According to r2SCAN meta-GGA, Y4CoAg3 (P4/mmm, no. 123) has a real part of the dielectric function at 633 nm of -1.3 and an imaginary dielectric function ε2(633 nm) of 8.1.
At the r2SCAN meta-GGA level, Ba6PdPtIn (P312, no. 149) shows a real part of the dielectric function at 633 nm of -7.0 and an imaginary dielectric function ε2(633 nm) of 9.6.
According to r2SCAN meta-GGA, HfRuB4 (Cmmm, no. 65) has a real part of the dielectric function at 633 nm of 6.2 and an imaginary dielectric function ε2(633 nm) of 20.
At the r2SCAN meta-GGA level, Au2Zn2Bi (I4/mmm, no. 139) shows a real part of the dielectric function at 633 nm of -16 and an imaginary dielectric function ε2(633 nm) of 23.
At the r2SCAN meta-GGA level, ZrTa4Nb5 (P4/mmm, no. 123) shows a real part of the dielectric function at 633 nm of -5.9 and an imaginary dielectric function ε2(633 nm) of 11.
At the r2SCAN meta-GGA level, La5PtGa2 (Pbam, no. 55) shows a real part of the dielectric function at 633 nm of -5.9 and an imaginary dielectric function ε2(633 nm) of 20.
At the r2SCAN meta-GGA level, Mo2S3 (P21/m) shows a real part of the dielectric function at 633 nm of 13 and an imaginary dielectric function ε2(633 nm) of 11.
At the r2SCAN meta-GGA level, HfAgAuZn (F-43m, no. 216) shows a real part of the dielectric function at 633 nm of -5.0 and an imaginary dielectric function ε2(633 nm) of 12.
According to r2SCAN meta-GGA, Y4N3F (Cmmm, no. 65) has a real part of the dielectric function at 633 nm of -3.1 and an imaginary dielectric function ε2(633 nm) of 2.8.
At the r2SCAN meta-GGA level, RhPd2Ag (R-3m, no. 166) shows a real part of the dielectric function at 633 nm of -14 and an imaginary dielectric function ε2(633 nm) of 21.
At the r2SCAN meta-GGA level, Zr3TiC2Sb2 (P3m1, no. 156) shows a real part of the dielectric function at 633 nm of -2.5 and an imaginary dielectric function ε2(633 nm) of 17.
According to r2SCAN meta-GGA, Sc3Ru3GeP2 (P-62m, no. 189) has a real part of the dielectric function at 633 nm of 4.6 and an imaginary dielectric function ε2(633 nm) of 21.
According to r2SCAN meta-GGA, Sr8Mg (I4/mmm, no. 139) has a real part of the dielectric function at 633 nm of -8.7 and an imaginary dielectric function ε2(633 nm) of 6.3.
At the r2SCAN meta-GGA level, MgRu2Ge2 (P4/mbm) shows a real part of the dielectric function at 633 nm of 2.2 and an imaginary dielectric function ε2(633 nm) of 13.
According to r2SCAN+rVV10, Sr2IrN (I-42d, no. 122) has a real part of the dielectric function at 633 nm of -1.6 and an imaginary dielectric function ε2(633 nm) of 7.5.
At the r2SCAN meta-GGA level, Sr3ZnRhO6 (R-3c, no. 167) shows a real part of the dielectric function at 633 nm of 3.9 and an imaginary dielectric function ε2(633 nm) of 0.89.
At the r2SCAN meta-GGA level, Ni2RhPdSi2 (P4mm, no. 99) shows a real part of the dielectric function at 633 nm of 5.4 and an imaginary dielectric function ε2(633 nm) of 23.
At the r2SCAN meta-GGA level, PtAuSn4 (P4/mmm, no. 123) shows a real part of the dielectric function at 633 nm of -17 and an imaginary dielectric function ε2(633 nm) of 24.
At the r2SCAN meta-GGA level, L12 MnPd3 (Pm-3m, no. 221) shows a real part of the dielectric function at 633 nm of -3.3 and an imaginary dielectric function ε2(633 nm) of 19.
According to r2SCAN meta-GGA, Pd2RhTe4 (C2/m, no. 12) has a real part of the dielectric function at 633 nm of -6.3 and an imaginary dielectric function ε2(633 nm) of 16.
According to r2SCAN meta-GGA, CuGa4Al (I4/mcm, no. 140) has a real part of the dielectric function at 633 nm of -36 and an imaginary dielectric function ε2(633 nm) of 43.
According to r2SCAN meta-GGA, MgZn6Ga12 (R-3, no. 148) has a real part of the dielectric function at 633 nm of -38 and an imaginary dielectric function ε2(633 nm) of 26.
At the r2SCAN meta-GGA level, BaPd4Sn12 (Im-3, no. 204) shows a real part of the dielectric function at 633 nm of -7.9 and an imaginary dielectric function ε2(633 nm) of 25.
At the r2SCAN meta-GGA level, TbPdAs (Pnma, no. 62) shows a real part of the dielectric function at 633 nm of 14 and an imaginary dielectric function ε2(633 nm) of 18.